Calculated properties

[r2SCAN] Al4ScY (space group F-43m), (100) facet, terminated by half a layer of Sc over 2 Al: work function = 3.6 eV